Simulation summary

Q: What does an optimally tuned hybrid (PBE-based) give for Ga2Cu2Se3S in C2?
A: The tuned short-range Hartree–Fock exchange fraction is 26.5 % and the ⟨r²⟩ − ⟨r⟩² of the Wannier function used for tuning is 3.92 Å².

Q: What does an optimally tuned hybrid (PBE-based) give for Rb2CdZnH2Te2 in Pna21?
A: The tuned short-range Hartree–Fock exchange fraction is 40.1 % and the ⟨r²⟩ − ⟨r⟩² of the Wannier function used for tuning is 5.91 Å².